Computed values

Q: What does r2SCAN give for the (210) surface of FeB-type MnB [Pnma] (ending in B over Mn)?
A: The azimuthally averaged tensile surface stress is 2.5 N/m.

Q: What does r2SCAN with HSE06 band edges give for Zr_La in La4Al2O9 [P21/c] (4e (0.47, 0.58, 0.19))?
A: The ZPL energy for hole capture by the 0 charge state is 5.11 eV, the relaxation energy E_rel (hole capture, initial charge 0) is 1.24 eV, the average phonon energy for hole capture in charge state 0 is 59 meV, the lower bound on the HR factor for hole capture at charge 0 is 20.8, the classical barrier for nonradiative hole capture in charge state 0 is 3.04 eV and the emission peak energy for radiative hole capture in charge state 0 is 3.88 eV.

Q: What does r2SCAN+rVV10 give for K3InAs2 [Ibam]?
A: The electron effective mass for density of states calculations is 0.16 m0, the effective density of states for electrons at room temperature is 1.6e+18 cm^-3, the energy separation to the next conduction band is 1.18 eV, the effective mass of holes is 2.7 m0, the hole density-of-states effective mass is 3.9 m0 and the effective density of states for holes at room temperature is 1.9e+20 cm^-3.

Task: estimate the r2SCAN result for Hf_Y-V_Y in cubic yttrium(III) oxide (remark: the host may rearrange around Hf_Y–v_Y(+1)).
Answer: pair binding energy for (Hf_Y–V_Y)^+ from Hf_Y^+ + V_Y^0 (positive if bound) 0.34 eV

Q: What does r2SCAN give for MnPd6In [P4/mmm]?
A: The cell volume per atom is 15.4 Å3/atom.

Q: What does r2SCAN give for HfZrAg8 [C2/m] (+3.6% uniaxial strain along [100])?
A: The calculated band-gap energy is 0.00 eV.

Task: estimate the r2SCAN+U result for CaVF5 [P21/c].
Answer: V 3d orbital occupancy per atom 2.9, band center ε_3d − E_VBM of occupied V states -2.26 eV, F 2p orbital occupancy per atom 5.7 and band center ε_2p − E_VBM of occupied F states -4.69 eV

Q: What does r2SCAN with HSE06 band edges give for Zr_Y in Y2Mo4O15 [P21/c] (remark: further charges may be stable)?
A: The E(+/0) - E_VBM is 3.61 eV and the E_CBM - E(+/0) is 1.19 eV.